rhombohedral CaPdF$_{6}$ [No. 148]
functional: r2SCAN meta-GGA
heat capacity at constant volume (50 K): 37.6 J/(mol K)
heat capacity at constant volume (100 K): 82.4 J/(mol K)
heat capacity at constant volume (200 K): 137.6 J/(mol K)
heat capacity at constant volume (298 K): 164.0 J/(mol K)
heat capacity at constant volume (600 K): 188.8 J/(mol K)
heat capacity at constant volume (1000 K): 195.2 J/(mol K)

orthorhombic Y$_{3}$RhPd$_{2}$InSn$_{2}$ [No. 38], (0 1 0) slab, film thickness 6.6 Å
functional: PBEsol+DMFT
Sommerfeld constant: 12.348 mJ/(mol K²)

Ag6AuZn2 [C2/m]
functional: r2SCAN meta-GGA
E$_{hull}$: 15 meV per atom
E$_{coh}$: 2.68 eV per atom
DOS(E$_{F}$): 0.26 per eV per atom
bare Sommerfeld coefficient: 5.49 mJ/(mol K²)
density: 10.84 g/cm^3
heat of formation with spin-orbit effects included: -0.057 eV per atom

rhombohedral Sc$_{2}$MgPt$_{4}$Ga [No. 166]
functional: r2SCAN meta-GGA
E$_{hull}$: 57 meV per atom
E$_{coh}$: 5.49 eV per atom
DOS(E$_{F}$): 0.42 per eV per atom
bare Sommerfeld coefficient: 7.92 mJ/(mol K²)
density: 12.23 g/cm^3
heat of formation with spin-orbit effects included: -1.036 eV per atom

tetragonal ScMgPd$_{2}$ [No. 123]
functional: r2SCAN meta-GGA
E$_{hull}$: 0.0 meV per atom
E$_{coh}$: 4.32 eV per atom
DOS(E$_{F}$): 0.43 per eV per atom
bare Sommerfeld coefficient: 4.04 mJ/(mol K²)
density: 6.94 g/cm^3

hexagonal Gd$_{3}$CoAl$_{3}$Si$_{2}$ [No. 189]
functional: r2SCAN meta-GGA
E$_{hull}$: 16 meV per atom
E$_{coh}$: 4.77 eV per atom
DOS(E$_{F}$): 0.29 per eV per atom
bare Sommerfeld coefficient: 6.12 mJ/(mol K²)
density: 6.42 g/cm^3

NiAs-type vanadium(II) sulfide (VS)
functional: PBEsol+DMFT
Sommerfeld constant: 6.710 mJ/(mol K²)

tetragonal Mg$_{2}$PtAu [No. 123]
functional: r2SCAN meta-GGA
E$_{hull}$: 20 meV per atom
E$_{coh}$: 3.87 eV per atom
DOS(E$_{F}$): 0.25 per eV per atom
bare Sommerfeld coefficient: 2.36 mJ/(mol K²)
density: 11.13 g/cm^3
heat of formation with spin-orbit effects included: -0.723 eV per atom